{"compound": "Ba2CuAu6Bi", "space_group": "C2/m", "method": "DFT (r2SCAN)", "unit cell volume [Å³]": 519.0, "number of atoms in the cell": 20, "volume per atom [Å³]": 25.95}
{"compound": "La₃SiZn", "space_group": "P1̄, No. 2", "method": "DFT (r2SCAN)", "cell volume V (Z = 2) [Å³]": 294.3}
{"compound": "CoGa₅Hf", "space_group": "P4/mmm, No. 123", "method": "DFT (r2SCAN)", "unit cell volume [Å³]": 109.6, "number of formula units Z": 1}
{"compound": "LiMg4Ni3O8", "space_group": "P4/mmm", "method": "DFT (r2SCAN)", "cell volume V [Å³]": 142.7, "number of atoms in the cell": 16}
{"compound": "F₂HK", "space_group": "R3̄m, No. 166", "method": "DFT (r2SCAN)", "unit-cell volume (hexagonal axes) [Å³]": 202.9, "number of formula units Z": 3}
{"compound": "AgLiZr₄", "space_group": "P4/mmm, No. 123", "method": "DFT (r2SCAN)", "cell volume V (Z = 1) [Å³]": 128.8}
{"compound": "Ba₂Hf₂O₇Sr", "space_group": "I4/mmm, No. 139", "method": "DFT (PBEsol)", "volume of the unit cell (Z = 2) [Å³]": 366.8}
{"compound": "CCeNTh", "space_group": "R3m, No. 160", "method": "DFT (r2SCAN)", "volume of the conventional unit cell (hexagonal axes, Z = 3) [Å³]": 215.2}
{"compound": "BaCa₂O₃S₃Zn₃", "space_group": "R3, No. 146", "method": "hybrid DFT (HSE06)", "unit cell volume (hexagonal axes, Z = 3) [Å³]": 670.1}
{"compound": "C₅FeSe₅", "space_group": "C2/c, No. 15", "method": "r2SCAN+rVV10", "unit cell volume (44 atoms) [Å³]": 1082}
{"compound": "AuBi₂", "space_group": "Fm3̄m, No. 225", "method": "r2SCAN+rVV10", "conventional cell volume [Å³]": 341.2, "number of formula units Z": 4}
{"compound": "HfO₆Pb₂Zr", "space_group": "Pmm2, No. 25", "method": "DFT (r2SCAN)", "cell volume V [Å³]": 144.6, "number of formula units Z": 1}
{"compound": "F₆MoNb", "space_group": "P4/mmm, No. 123", "method": "PET-OMat-S (machine-learned potential)", "conventional cell volume [Å³]": 146.8, "number of formula units Z": 1}
{"compound": "AlGeLa", "space_group": "I4₁md, No. 109", "method": "hybrid DFT (HSE06)", "unit-cell volume (12 atoms) [Å³]": 279.9}
{"compound": "FNTi", "space_group": "F4̄3m, No. 216", "method": "WC", "volume of the unit cell (Z = 4) [Å³]": 116.7}
{"compound": "BaBiLaO₄", "space_group": "Imma, No. 74", "method": "DFT (r2SCAN)", "cell volume (28 atoms) [Å³]": 560.3}